First-principles data

tetragonal Li₂O₄SnSr [I4̄2m, no. 121] by r2SCAN => unit cell volume 203.0 Å³, number of formula units Z 2
orthorhombic Al₄Ga₂S₉ [Cmc2₁, no. 36] by r2SCAN => unit cell volume 1216 Å³, number of atoms in the cell 60, volume per atom 20.27 Å³
orthorhombic ordered Zn₀.₄Cd₀.₆S₀.₂Se₀.₈ [Imm2, no. 44] by PBEsol => unit cell volume 501.8 Å³, number of atoms in the cell 20, volume per atom 25.09 Å³
trigonal Br₆Na₂Th [P3̄1m, no. 162] by rVV10 => unit cell volume 295.0 Å³, number of formula units Z 1
orthorhombic Na₂PRb [Pmmn, no. 59] by r2SCAN+rVV10 => unit cell volume 233.8 Å³, number of formula units Z 2
monoclinic AcCFN₂ [P2₁/m, no. 11] by HSE06 => unit cell volume 146.9 Å³, number of formula units Z 2
NbVSe5 [Pnma] by HISS => unit cell volume 894.3 Å³, number of atoms in the cell 28
Mg4IrCu3 [P4/mmm] by r2SCAN => unit cell volume 120.3 Å³, number of atoms in the cell 8
NiFeBr6 [C2/m] by r2SCAN+U+rVV10 => unit cell volume (16 atoms) 431.7 Å³, volume per atom 26.98 Å³
In4Ni4BiSb3 [P-43m] by SOGGA => unit cell volume (Z = 1) 238.5 Å³, volume per atom 19.87 Å³
Y2IrAgC [P4/mmm] by PBEsol => unit cell volume 94.19 Å³, number of atoms in the cell 5, volume per atom 18.84 Å³
monoclinic C₆H₁₆Cl₂N₂Pd [Cc, no. 9] by r2SCAN+rVV10 => unit cell volume 994.7 Å³, number of atoms in the cell 108
LuScAs2 [P4/mmm] by PBE => unit cell volume 87.97 Å³, number of formula units Z 1, volume per atom 21.99 Å³
trigonal CoGaSe₃ [P3̄m1, no. 164] by r2SCAN+rVV10 => unit cell volume (Z = 2) 204.4 Å³, volume per atom 20.44 Å³
cubic AgAlCuPt [F4̄3m, no. 216] by PBEsol => unit cell volume (Z = 4) 230.8 Å³
orthorhombic SiZn₃ [Cmmm, no. 65] by PBEsol => unit cell volume (8 atoms) 115.3 Å³